{"compound": "monoclinic BaBiTeS2", "space_group": "No. 5", "method": "a learned potential, harmonic, at constant volume, on a structure that the potential relaxed and DFT didn't", "harmonic heat capacity at 298 K by a learned potential [J/(mol K)]": 119.0}
{"compound": "trigonal K3Nb3O6(BO3)2", "space_group": "No. 157", "method": "a learned potential, harmonic, at constant volume, on a structure that the potential relaxed and DFT didn't", "harmonic heat capacity at 298 K by a learned potential [J/(mol K)]": 360}